Simulation summary

Formula & Symmetry & System & Theory & Result \\
\hline
V2MnRh3 & Cmmm & - & r2SCAN+SOC & spin magnetization 0.18 T \\
MnRe$_7$B$_8$ & Cm & fixed MnFe$_7$B$_8$ cell & PBEsol & computed E$_{gap}$ 0.0 eV \\
Pa2O4F & R-3m & - & r2SCAN & density of electronic states at ε$_F$ 0.39 per eV per atom \\
NaPd$_2$Se$_3$ & P$\bar{3}$m1 & - & r2SCAN+rVV10 & cell volume per atom 22 A^3/atom \\
SbAsTe$_3$ & C2/m & (001) surface, As termination above Te, from the bulk band edges & r2SCAN+rVV10 & surface IP 4.7 eV \\
ordered Hf$_{0.5}$Zr$_{0.5}$O$_2$ & Pc & complex formed by a substitutional W impurity at the Hf site and a substitutional Al impurity at the Hf site ($\mathrm{W_{Hf}}$–$\mathrm{Al_{Hf}}$), modeled as an ordered alloy & HSE06 & charge-state transition level (-/2-) referenced to the VBM 4.68 eV; charge-state transition level (-/2-) under the CBM 0.90 eV \\
IrAu$_8$ & I4/mmm & (110) surface, slab thickness = 12.2 Å & PBEsol & WF 5.2 eV \\
AgHgVO$_4$ & C2 & - & r2SCAN+SOC & largest principal value of the undoped σ/τ tensor at 900 K 0.00071 ×10¹⁸ per Ω m s; second-largest eigenvalue of the σ/τ tensor at zero doping and 900 K 0.00024 ×10¹⁸ per Ω m s; smallest principal value of intrinsic σ/τ at 900 K 0.00010 ×10¹⁸ per Ω m s \\
ordered Mg$_{0.5}$Zn$_{0.5}$Zr & P4mm & - & r2SCAN & absorption cross section per particle volume (C$_{abs}$/V) for a small sphere immersed in water, 400 to 700 nm 13 μm²/μm³; absorption cross section per particle volume (C$_{abs}$/V) for a small sphere immersed in water, 700 to 1350 nm 4.3 μm²/μm³ \\
Ag(001)/diamond-type C(111) stack & - & - & r2SCAN+rVV10 & metal–substrate distance 2.41 angstrom \\
Ga$_3$AlBN$_5$ & R3m & - & PET-MAD-S 1.6 (machine-learned potential) & min. optical phonon freq. at Γ (imag. as negative) 95.50 1/cm \\
cubic LaMg(100) deposited on ferroelectric orthorhombic HfO$_2$(100) & - & - & r2SCAN+rVV10 & shortest film–substrate distance 2.23 angstrom; interfacial dipole -1.47 eV \\